amorphous 57SiO2-43CaO (mol%) | r2SCAN+rVV10 (remark: a learned potential made the glass) | density 2.694 g/cm3 | modulus of elasticity 65.406 GPa | average number of nearest neighbors per cation 4.879 | mean bond length 2.028 Å | per-atom formation energy -3.169 eV per atom
Ca16O32PdSi7 (space group Cm, monoclinic) | r2SCAN | density 3.11 g/cm3 | energy relative to the most stable decomposition products 48 meV/atom | atomization energy per atom 6.01 eV per atom
half-Heusler BiNiSc | r2SCAN | density 8.67 g/cm3 | energy relative to the most stable decomposition products -136 meV/atom | atomization energy per atom 4.36 eV per atom
Li14Pt5B10C10 (space group P3m1) | r2SCAN+D4 | density 6.17 g/cm3 | energy relative to the most stable decomposition products 32 meV/atom | D(E_F) 0.12 per eV per atom
Cd3SSeTe2Zn (space group Pm, monoclinic) | PBEsol | density 5.571 g/cm3 | mean nearest-neighbor separation 2.582 Å | unit-cell edge length a 7.500 Å | lattice parameter b 4.285 Å | unit-cell edge length c 7.554 Å | β angle of the conventional unit cell 109.3 deg
Au2Cu7 (space group P-31m, trigonal) | PBEsol | density 12.04 g/cm3 | mean nearest-neighbor separation 2.534 Å | unit-cell edge length a 4.600 Å | unit-cell edge length c 6.313 Å | mean Cu-site bond distance (CN = 12) 2.621 Å
Al3C9Zr7 (space group P63/mmc, hexagonal), no spin | r2SCAN | density 5.75 g/cm3 | atomization energy per atom 7.09 eV per atom | D(E_F) 0.153 per eV per atom
Ca8In15O32Sb (space group R-3m, rhombohedral), no spin | r2SCANh | density 5.56 g/cm3
Tb5Te4Tl (space group I4/m, tetragonal) | r2SCAN+rVV10 | density 8.59 g/cm3 | energy relative to the most stable decomposition products -1 meV/atom | D(E_F) 0.37 per eV per atom
NbNi2O6Sc (space group P21, monoclinic) | r2SCAN+U | density 5.34 g/cm3 | energy relative to the most stable decomposition products 33 meV/atom
TiN (titanium nitride) (space group P-6m2, hexagonal) | r2SCAN | density 5.229 g/cm3 | mean nearest-neighbor separation 2.151 Å | unit-cell edge length a 2.892 Å | unit-cell edge length c 2.713 Å | mean Ti-site bond distance (CN = 6) 2.151 Å [experimental value: TiN (cubic, Fm-3m): density = 5.44 g/cm³ (theoretical (X-ray) density)]
Ca3LiO12TaZr3 (space group P21, monoclinic) | r2SCAN | density 5.16 g/cm3 | energy relative to the most stable decomposition products 8 meV/atom | atomization energy per atom 6.78 eV per atom
amorphous Si0.83Ca0.17O0.785N0.696 | r2SCAN+rVV10 (remark: a learned potential made the glass) | density 2.741 g/cm3 | modulus of elasticity 126.875 GPa | average number of nearest neighbors per cation 4.315 | mean bond length 1.868 Å | per-atom formation energy -2.091 eV per atom
amorphous 90.1HfO2-9.9Ta2O5 (mol%) | r2SCAN+rVV10 (remark: a learned potential made the glass) | density 9.225 g/cm3 | modulus of elasticity 136.854 GPa | average number of nearest neighbors per cation 6.343 | mean bond length 2.087 Å | per-atom formation energy -3.579 eV per atom
CoNi3O6 (space group Pc, monoclinic) | r2SCAN | density 6.24 g/cm3 | energy relative to the most stable decomposition products 6 meV/atom | atomization energy per atom 4.71 eV per atom
amorphous Zr43Ta37Hf13Si7 oxide | r2SCAN+rVV10 (remark: a learned potential made the glass) | density 6.67 g/cm3